Compound; Symmetry; System; Method; Remark; Result
LiBiS2; R-3m; +0.75% (0001) biaxial strain; SevenNet-0 (machine-learned potential); -; "energy difference ΔE with respect to the unstrained lattice 0.651 meV per atom; mean biaxial stress (tension positive) 0.638 GPa"
C2H6Ag2N12; C2/c; conduction-band electrons; HSE06 with spin–orbit coupling; The electrons are so heavy that they may hop rather than move in bands, which the calculation assumes; "(S²σ/τ)_max at T = 300 K 4.1 ×10¹⁰ W/(m K² s); (S²σ/τ)_max at T = 600 K 4.2 ×10¹⁰ W/(m K² s); (S²σ/τ)_max at T = 900 K 3.5 ×10¹⁰ W/(m K² s)"
NaGe3P3; Pmc21; -; r2SCAN; -; "largest linear electro-optic coefficient 1.98 pm/V; largest EO figure of merit n³r 49.3 pm/V; maximum electro-optic figure of merit n³r/ε (ε along the field) 4.50 pm/V"
cobalt diphosphide (CoP2); P21/c; -; r2SCAN with spin–orbit coupling; The undoped crystal's own electrons and holes change the coefficient by 10 μV/K or more up to 10¹⁹ per cm³ at 600 K and up to 10²⁰ at 900 K, and the second set's often at heavier doping and lower temperature too. Those values hang on the gap, and on giving electrons and holes the same relaxation time. r2SCAN usually makes a gap too narrow. HSE06 gives these bands a gap of 0.77 eV; "ratio of electrical conductivity to relaxation time along the highest-conductivity axis at 300 K without doping 0.00022 ×10¹⁸ per Ω m s; ratio of electrical conductivity to relaxation time along the highest-conductivity axis at 600 K without doping 0.13 ×10¹⁸ per Ω m s; ratio of electrical conductivity to relaxation time along the highest-conductivity axis at 900 K without doping 1.3 ×10¹⁸ per Ω m s; σ/τ (no doping, second principal direction, T = 300 K) 5.9e-05 ×10¹⁸ per Ω m s; σ/τ (no doping, second principal direction, T = 600 K) 0.050 ×10¹⁸ per Ω m s; σ/τ (no doping, second principal direction, T = 900 K) 0.65 ×10¹⁸ per Ω m s"
Sc4RuCu2Al; R-3m; -; r2SCAN; -; volume per atom 17.5 Å³ per atom
GdBe13; Fm-3c; -; r2SCAN; -; "plasma frequency 3.50 eV; √⟨v_F²⟩ 5.10 ×10⁵ m/s; resistivity–mean free path product (ρλ) 22.0 ×10⁻¹⁶ Ω m²"
TaAgAu2; P4/mmm; -; r2SCAN; metallic, and in good metals electrons carry most of the heat; "bulk-to-shear modulus ratio 3.41; compressional wave velocity 3.64 km s⁻¹; transverse wave speed cT 1.67 km s⁻¹; average sound velocity 1.89 km s⁻¹; Debye temperature TD 217 K; amorphous limit of the lattice thermal conductivity 0.58 W/m-K"
Co(H2SeO3)2Cl2·2H2O; P21/c; -; r2SCAN+U+rVV10; -; conduction-band effective mass 18.00 m_0
SrBrI; P4/nmm; -; r2SCAN; -; highest zone-center phonon frequency of the computed cell 153.6 1/cm
Rb2Sc2HfTe6; C2/m; -; r2SCAN+rVV10; -; "principal EFG component Vzz at the Rb site -4.02 ×10²¹ V/m²; quadrupole asymmetry parameter for rubidium 0.04; absolute value of eQV_zz/h at the rubidium nucleus 13.0 MHz; maximum rubidium nuclear quadrupole resonance (NQR) frequency 6.48 MHz; principal EFG component Vzz at the Sc site -0.68 ×10²¹ V/m²; quadrupole asymmetry parameter for scandium 0.13"
SrHf4S8; R-3m; -; r2SCAN; -; "unscreened Drude plasma frequency ħω_p 2.97 eV; minimum Drude plasma frequency over polarization directions 0.93 eV; energy of the lowest-lying plasmon 1.50 eV; spectral width of the transmission window above the plasmon 1.13 eV; solar absorptance of an opaque sample 66 %; luminous transmittance T_lum for a 10 nm thin film 90 %"
γ-calcium orthosilicate; Pnma; lithium dopant on a calcium site (Li_Ca), Wyckoff site 4a, x = 0, y = 0, z = 0; r2SCAN with HSE06 band edges; further charges may be stable; spectral width of the emission at T = 300 K (e⁻ capture, initial q = 0) 0.74 eV
Pr2SiO4Te; Pbcm; -; r2SCAN; -; "Fröhlich α (electrons) 2.56; binding energy of the electron polaron 95 meV; electron polaron effective mass 1.6 m_0; Fröhlich polaron coupling constant for holes 3.46; polaron binding energy for holes 132 meV; mean energy of the longitudinal polar phonons 35 meV"
MgHgCd2S4; I-42m; missing mercury atom (v_Hg); r2SCAN+rVV10 with HSE06 band edges; further charges may be stable; "number of unpaired electrons per defect of charge +4 0.00; number of unpaired electrons per defect of charge +2 0.00; number of unpaired electrons per defect of charge -1 1; number of unpaired electrons per defect of charge -2 0.00"
TiPt2Ga2; Pmmn; -; r2SCAN; -; "unscreened Drude plasma frequency ħω_p 3.67 eV; minimum Drude plasma frequency over polarization directions 1.75 eV; energy of the lowest-lying plasmon 15.06 eV; solar absorptance of an opaque sample 45 %; luminous transmittance T_lum for a 10 nm thin film 20 %; spectral width of the hyperbolic regime 0.00 eV"
CaPtCu4; P-6m2; -; r2SCAN; -; "shear modulus 49.2 GPa; Young's modulus 130 GPa; Poisson's ratio ν 0.32; crystallographic density Dx 8.82 g/cc; modulus of hydrostatic compression 119 GPa; elastic anisotropy (universal index) 0.12"
La3CuSiSe7; P63; Mg on La's site, in the growth that favours it most; r2SCAN+rVV10 with HSE06 band edges; further charges may be stable; "formation energy (charge 0, Fermi level at VBM) 1.46 eV; formation energy (charge -1, Fermi level at VBM) 1.88 eV"
Fe6ZnAl; Amm2; -; r2SCAN; -; "magnetization 1.84 T; Fermi-level spin polarization -39 %"
Mg2ZnP2; P3m1; hole trapped by its own lattice distortion; r2SCAN; no self-trapped carrier was found; E_trap 0.00 eV
BaZnWF7; P21/c; -; r2SCAN+U; -; W spin moment magnitude (with SOC) 1.45 μB
Mg3Nb2O8; Cmce; missing oxygen atom (v_O), Wyckoff site 8f, x = 0, y = 0.24, z = 0.23; r2SCAN with HSE06 band edges; further charges may be stable; luminescence band width at 300 K for capture of a hole by the defect with charge +1 0.67 eV
Li5TaO5; C2/m; lithium-on-tantalum antisite defect (Li_Ta); HSE06; -; "(3-/4-) CTL above the VBM 2.81 eV; (3-/4-) CTL below the CBM 2.55 eV"
CaMnSbO6; P-31c; at a temperature of 600 K; r2SCAN+U; -; "median group velocity vg of the heat carriers in the most thermally resistive direction 1.9 km s⁻¹; median phonon lifetime (heat-carrying modes, minimum-κ direction) 4.6 ps"
Li3Al2RhO6; C2/m; -; r2SCAN; -; "electron density-of-states effective mass 5.5 m_0; effective density of states for electrons at T = 300 K 3.3e+20 cm^-3; energy difference between the first and second conduction bands 0.06 eV; hole mass 5.1 m_0; valence band DOS mass 9.6 m_0; VB effective density of states at 300 K 7.4e+20 cm^-3"